Y2Cu2BeSi3 (Amm2, No. 38) was studied in DFT-r2SCAN, where its volume of the conventional unit cell equals 260.2 Å³ and its number of formula units Z equals 2.
Within DFT-r2SCAN, rock-salt lead(II) telluride (Fm-3m, No. 225) is found to have a cell volume (8 atoms) of 279.2 Å³.
Within DFT-PBEsol, La4AgAuSi4 (Cm, No. 8) is found to have a cell volume (20 atoms) of 466.8 Å³.
Within r2SCAN+rVV10, BiIO4 (C2/m, No. 12) is found to have a unit cell volume (Z = 4) of 355.9 Å³.
Within r2SCAN+rVV10, ScCr5Te9 (P6322) is found to have a cell volume V of 768.9 Å³ and a number of formula units Z of 2.
RbTaF6 (rubidium hexafluorotantalate) (Fm-3m, No. 225) was studied in SCAN, where its unit cell volume (Z = 4) equals 823.3 Å³.
Y2Mn2CoRuGe4 (C222, No. 21) was studied in DFT-PBEsol, where its cell volume V equals 326.3 Å³ and its number of formula units Z equals 2.
InGa3Al2P6 (R3) was studied in PET-MAD-S 1.6+D3(BJ) (machine-learned potential), where its cell volume V (hexagonal axes, Z = 3) equals 752.6 Å³.
ScAuGa (P-6m2) was studied in AM05, where its unit-cell volume (6 atoms) equals 107.7 Å³.
YTaSi2 (Pmc21, No. 26) was studied in MACE-MPA-0 (machine-learned potential), where its volume of the unit cell (8 atoms) equals 143.7 Å³.
Within WC, SnSiO4 (P-3m1, No. 164) is found to have a volume of the unit cell of 270.9 Å³ and a number of formula units Z of 2.
Pb4Cd2S3Se3 (C2/m, No. 12) was studied in DFT-HSE06, where its conventional cell volume equals 620.6 Å³ and its number of atoms in the cell equals 24.
Within MEAM (force field), Pd3Ni7 (C2/m) is found to have a unit-cell volume (20 atoms) of 246.1 Å³.
Within MACE-MPA-0 (machine-learned potential), TaW (Cmmm, No. 65) is found to have a unit cell volume of 67.95 Å³ and a number of formula units Z of 2.
Fe3Ni5 (R-3m, No. 166) was studied in DFT-PBEsol, where its cell volume (hexagonal axes) equals 256.1 Å³ and its number of formula units Z equals 3.
spinel zinc indate (Fd-3m, No. 227) was studied in DFT-PBE, where its volume of the conventional unit cell equals 736.9 Å³ and its number of atoms in the cell equals 56.
Si5C3Sn2 (Cm, No. 8) was studied in PET-OMat-S (machine-learned potential), where its unit cell volume equals 326.8 Å³ and its number of atoms in the cell equals 20.
Within r2SCAN+rVV10, PbBi2S4 (R-3m, No. 166) is found to have a cell volume V (hexagonal axes) of 548.9 Å³ and a number of atoms in the cell of 21.
Within r2SCAN+rVV10, L10 PdAu (P4/mmm) is found to have a cell volume V (Z = 1) of 31.80 Å³.
Within DFT-r2SCAN, LaCuSb2 (P4/nmm, No. 129) is found to have a volume of the unit cell (Z = 2) of 201.0 Å³ and a volume per atom of 25.13 Å³.
BN (boron nitride) (Fm-3m, No. 225) was studied in DFT (LDA), where its unit cell volume equals 41.56 Å³ and its number of atoms in the cell equals 8.
Within DFT-PBEsol, Pb2SnTiO6 (P4mm) is found to have a volume of the unit cell (Z = 1) of 131.7 Å³.
IrPt4Ni3 (I4/mmm, No. 139) was studied in DFT-HSE06, where its unit-cell volume equals 220.9 Å³ and its number of formula units Z equals 2.
Within r2SCAN+rVV10, Cd2MnI5Cl (Cm) is found to have a cell volume of 607.3 Å³ and a number of atoms in the cell of 18.